With r2SCAN meta-GGA, we obtain for VAl8Be8Si7N24 (P1, triclinic) a volume of the conventional unit cell of 437.3 Å³, a number of atoms in the cell of 48 and a volume per atom of 9.110 Å³. Calculations on the scandium aluminum phosphide ScAlP2 (P3m1, trigonal) with PET-MAD-S 1.6 (machine-learned potential) yield a volume of the conventional unit cell (4 atoms) of 93.54 Å³ and a volume per atom of 23.39 Å³. With r2SCAN meta-GGA, we obtain for CaCu4Zn2 (I4/mmm) a volume of the conventional unit cell of 204.2 Å³ and a number of formula units Z of 2. Calculations on the cesium bismuth selenide CsBiSe2 (C2/c, monoclinic) with r2SCAN+rVV10 yield a volume of the conventional unit cell of 648.0 Å³ and a number of formula units Z of 4. With DFT-LDA, we obtain for the Ag-Cu-Al compound AgCu2Al4 (I4/mmm, tetragonal) a volume of the conventional unit cell (Z = 2) of 209.2 Å³. With DFT (PBE), we obtain for Ti5Si3C (P6_3/mcm, hexagonal) a volume of the conventional unit cell of 250.2 Å³ and a number of atoms in the cell of 18. With DFT (PBEsol), we obtain for the zirconium hafnium oxide Zr3HfO8 (P-4m2, tetragonal) a volume of the conventional unit cell of 131.9 Å³, a number of formula units Z of 1 and a volume per atom of 10.99 Å³. With r2SCAN+rVV10, we obtain for the tungsten molybdenum vanadium telluride W2MoVTe8 (P3m1, trigonal) a volume of the conventional unit cell of 311.0 Å³ and a number of formula units Z of 1. Calculations on sulfur dibromide (SBr2) (Cc, monoclinic) with rev-vdW-DF2 yield a volume of the conventional unit cell of 352.6 Å³ and a number of formula units Z of 4. With r2SCAN+U, we obtain for the manganese chromium chloride MnCrCl4 (P2_12_12, orthorhombic) a volume of the conventional unit cell of 273.4 Å³, a number of atoms in the cell of 12 and a volume per atom of 22.78 Å³. With vdW-DF2, we obtain for B20 nickel monosilicide (P2_13, cubic) a volume of the conventional unit cell (Z = 4) of 99.25 Å³. Calculations on Mg2CoIr5B2 (P4/mbm) with r2SCAN meta-GGA yield a volume of the conventional unit cell of 255.6 Å³, a number of atoms in the cell of 20 and a volume per atom of 12.78 Å³. With PET-MAD-S 1.6 (machine-learned potential), we obtain for K2CaMgP2 (P-4m2) a volume of the conventional unit cell (6 atoms) of 167.9 Å³. With r2SCAN+rVV10, we obtain for V4Ba2Te3O18 (C2/c, monoclinic) a volume of the conventional unit cell (108 atoms) of 1593 Å³. With SOGGA, we obtain for Ta3Mo3Al2C4 (P-3m1) a volume of the conventional unit cell (Z = 1) of 150.9 Å³. With r2SCAN meta-GGA, we obtain for the calcium gadolinium ruthenium oxide Ca2GdRuO6 (Pc, monoclinic) a volume of the conventional unit cell (Z = 2) of 255.4 Å³. With AM05, we obtain for the Ca-Cd compound CaCd2 (I4/mmm, tetragonal) a volume of the conventional unit cell of 145.7 Å³, a number of atoms in the cell of 6 and a volume per atom of 24.28 Å³. Calculations on MgFeCu2N (P4/mmm) with r2SCAN meta-GGA yield a volume of the conventional unit cell of 60.30 Å³ and a number of formula units Z of 1. With MS2, we obtain for Ag (Im-3m) a volume of the conventional unit cell of 33.84 Å³ and a number of atoms in the cell of 2. Calculations on the terbium osmium carbide Tb12Os5C15 (P-62m, hexagonal) with r2SCAN meta-GGA yield a volume of the conventional unit cell of 506.9 Å³, a number of atoms in the cell of 32 and a volume per atom of 15.84 Å³. Calculations on Ba12SrAu7 (R-3) with r2SCAN meta-GGA yield a volume of the conventional unit cell (hexagonal axes) of 2857 Å³ and a number of atoms in the cell of 60. Calculations on KAgIrF6 (P312) with r2SCAN meta-GGA yield a volume of the conventional unit cell of 158.8 Å³ and a number of formula units Z of 1. With HSE06+D3, we obtain for Ba6Ge25 clathrate a volume of the conventional unit cell (Z = 4) of 2961 Å³ and a volume per atom of 23.88 Å³. Calculations on the lead tin titanium oxide Pb2SnTiO6 (Amm2, orthorhombic) with DFT (PBEsol) yield a volume of the conventional unit cell of 262.1 Å³ and a number of formula units Z of 2. Calculations on MgBaTe2O7 (Ama2, orthorhombic) with r2SCAN+rVV10 yield a volume of the conventional unit cell (44 atoms) of 612.0 Å³. Calculations on the Sr-Ga-Al compound Sr3Ga2Al (P2_1/c, monoclinic) with r2SCAN meta-GGA yield a volume of the conventional unit cell (24 atoms) of 728.9 Å³. Calculations on the strontium cobalt oxide SrCo3O6 (C2/m, monoclinic) with r2SCAN meta-GGA yield a volume of the conventional unit cell (20 atoms) of 236.2 Å³. Calculations on the Ir-Au compound IrAu7 (Fm-3m, cubic) with r2SCAN meta-GGA yield a volume of the conventional unit cell of 546.3 Å³ and a number of formula units Z of 4. Calculations on ErPdSb (F-43m) with r2SCAN meta-GGA yield a volume of the conventional unit cell (Z = 4) of 276.8 Å³. Calculations on Pt6TeSe7 (Cm, monoclinic) with rVV10 yield a volume of the conventional unit cell of 606.3 Å³ and a number of formula units Z of 2. Calculations on the tungsten gold phosphide W2Au3P5 (Pmn2_1, orthorhombic) with r2SCAN+rVV10 yield a volume of the conventional unit cell of 324.6 Å³ and a number of atoms in the cell of 20. With r2SCAN meta-GGA, we obtain for fcc iridium (Fm-3m, cubic) a volume of the conventional unit cell of 56.99 Å³, a number of atoms in the cell of 4 and a volume per atom of 14.25 Å³.